Calculated properties

According to PBEsol, YScIn2N4 (R3m, no. 160) (uniaxial strain ∥ [0001]: -3%, transverse dimensions constant) has a mean distance to the nearest neighbour of 2.287 Å, a shortest distance from Sc to its first shell of neighbours of 2.229 Å and a longest distance from Sc to its first shell of neighbours of 2.288 Å.

At the r2SCAN level, Ta2AgGa5 (P4/mmm) (on the lattice of Ta2AgAl5) shows a mean distance to the nearest neighbour of 2.751 Å and a mean distance from the Ga site to its 12 nearest neighbours of 2.856 Å.

According to PBEsol, CaGa2Si2 (P63/mmc) (on the lattice of CaAl2Si2) has a mean distance to the nearest neighbour of 2.576 Å and a mean distance from the Ga site to its 4 nearest neighbours of 2.503 Å.

At the PBEsol level, Ti2CrIr2CuGa2 (P-4m2, no. 115) (uniaxial strain ∥ [100]: +1.5%, transverse dimensions constant) shows a mean distance to the nearest neighbour of 2.594 Å, a shortest distance from Cu to its first shell of neighbours of 2.593 Å and a longest distance from Cu to its first shell of neighbours of 2.645 Å.

According to r2SCAN, Ga2NP (Pmc21, no. 26) (lattice fixed to that of Al2NP) has a mean distance to the nearest neighbour of 2.042 Å and a mean distance from the Ga site to its 2 nearest neighbours of 1.978 Å.

At the r2SCAN level, the Sr2ZnSb2 (100) surface (Cmc21, no. 36) (9.2 Å thick) shows a mean distance to the nearest neighbour of 2.871 Å, a distance between the film's outermost nuclei of 7.474 Å and a shortest distance between two atoms of 2.620 Å.

According to PBEsol, a (100) film of ZrMnPt2 (about 8 Å thick, with Fe for the outermost Mn) has a mean distance to the nearest neighbour of 2.656 Å, a height between the outermost atoms of 5.801 Å and a distance from a replaced site to the nearest atom of the rest of the film of 2.613 Å.

According to r2SCAN, Y6ScInN8 (C2/m, no. 12) ((001) biaxial strain, ε∥ = +2%, ε⊥ = 0) has a mean distance to the nearest neighbour of 2.419 Å, a shortest distance from Sc to its first shell of neighbours of 2.363 Å and a longest distance from Sc to its first shell of neighbours of 2.379 Å.

According to rVV10, CoC4N2H4Br2 (Cmmm) (on the lattice of CoC4N2H4Cl2) has a mean distance to the nearest neighbour of 1.412 Å and a mean distance from the Br site to its 2 nearest neighbours of 2.537 Å.

According to r2SCAN, the NaInSe2 (11-20) surface (R-3m, no. 166) (9.9 Å thick) has a mean distance to the nearest neighbour of 2.710 Å, a distance between the film's outermost nuclei of 8.270 Å and a shortest distance between two atoms of 2.571 Å.

At the PBEsol level, the SmScGe (100) surface (I4/mmm, no. 139) (8.6 Å thick) shows a mean distance to the nearest neighbour of 2.854 Å, a distance between the film's outermost nuclei of 7.092 Å and a shortest distance between two atoms of 2.697 Å.